Calculated properties

At the r2SCAN+rVV10 with HSE06 band edges level, the monoclinic HfZrO4(001) [ferroelectric hafnia (100)]/orthorhombic Ca2Si(001) heterointerface shows a valence-band edge of HfZrO4 above that of Ca2Si of -4.80 eV and a conduction-band edge of HfZrO4 above that of Ca2Si of 0.24 eV. According to r2SCAN+rVV10, monoclinic TmPm2Rb3Se6 (No. 12) has an effective hole mass parallel to a of 0.53 m₀, a hole effective mass along [010] of 0.54 m₀ and a hole effective mass perpendicular to the ab plane of 3.3 m₀. At the r2SCAN+U level, triclinic CoMnP2O8 (No. 1) shows a formation enthalpy of -2.1 eV atom⁻¹. At the r²SCAN level, tetragonal Al4Ga2Ca (No. 136) shows a Bader volume averaged over Ca sites of 14.4 Å^3, a Bader volume averaged over Ga sites of 29.8 Å^3 and a Bader volume averaged over Al sites of 14.3 Å^3. According to r2SCAN+rVV10, orthorhombic BiLa4Se3 (No. 47) has a maximum ρλ over the transport axes of 29.3 ×10⁻¹⁶ Ω m². According to r²SCAN, monoclinic Fe2Cs6O5 (No. 12) has a Curie–Weiss temperature of -375 K. According to DD-RSH-CAM, lithium replacing zinc in triclinic Ga3ZnON3 (No. 1) (1a (0.16, 0.82, 0.25)) (remark: further charges may be stable) has an ε(0/-) − Ev of 1.26 eV and an Ec − ε(0/-) of 1.95 eV. According to HSE06, monoclinic MoTe2O7 (No. 14) has a computed bandgap of 4.0 eV. At the r²SCAN level, tetragonal InNi2FeN (No. 123) shows an absorptive part ε2 of the interband dielectric function averaged from 800 to 2500 nm of 22. According to r2SCAN+rVV10, orthorhombic SiSeS (No. 65) has an atomic volume of 25 A^3/atom. According to HSE06, monoclinic PuMgO4 (No. 14) has a computed lowest direct bandgap of 2.20 eV. At the HSE06 level, orthorhombic Pb2SBr2 (No. 63) shows a computed bandgap of 2.4 eV.